At the EV93 level, AgTe2O5 [C2/c] (+0.8% biaxial strain in the (001) plane) shows a density of states within about 0.4 eV of the Fermi level of 0.255 states/eV per atom.
At the DFT (PBEsol) level, dicobalt silicide (Co₂Si) [Fm3̄m, cubic] shows a density of states within about 0.4 eV of the Fermi level of 1.431 states/eV per atom.
At the r2SCAN meta-GGA level, La₂Pt₄PdGa₃ [C222, orthorhombic] shows a density of states within about 0.4 eV of the Fermi level of 0.462 states/eV per atom.
According to HSE06 hybrid DFT, molybdenum diarsenide (MoAs₂) [Cmc2₁, orthorhombic] has a density of states within about 0.4 eV of the Fermi level of 0.157 states/eV per atom.
At the vdW-DF3-opt2 level, Sc2CoSiGe [C2/m] shows a density of states within about 0.4 eV of the Fermi level of 0.654 states/eV per atom.
According to r²SCAN+rVV10, Mg₁₄MnBi [P6̄m2, hexagonal] has a density of states within about 0.4 eV of the Fermi level of 0.438 states/eV per atom, a spin polarisation near the Fermi level of -12.15 % and a largest spin moment on one atom of 4.371 μB.
At the r2SCAN meta-GGA level, Ta substituting for Mo (site 2 of 2) in K2Mo3As3 [P-6m2] (1 in 12) shows a density of states within about 0.4 eV of the Fermi level of 0.450 states/eV per atom.
At the DFT (PBEsol) level, LaPdAl2 [Cmcm] shows a density of states within about 0.4 eV of the Fermi level of 0.786 states/eV per atom.